Crystal & Symmetry & Theory & Result \\
\hline
C$_{14}$H$_{16}$N$_{2}$OPd & P-1 & HSE06 & computed smallest direct band-gap energy E$_{g}$,dir 2.94 eV; computed SOC-corrected band gap 2.88 eV \\
CsK2NbO4 & I-42m & HSE06 & computed smallest direct band-gap energy E$_{g}$,dir 5.45 eV; computed SOC-corrected band gap 5.43 eV \\
Sr$_{2}$Cr$_{2}$OSe$_{2}$F$_{2}$ & I4/mmm & HSE06 & computed smallest direct band-gap energy E$_{g}$,dir 1.74 eV \\
C$_{3}$H$_{5}$N$_{5}$O$_{6}$ & P-1 & HSE06 & computed smallest direct band-gap energy E$_{g}$,dir 3.69 eV; computed SOC-corrected band gap 3.64 eV \\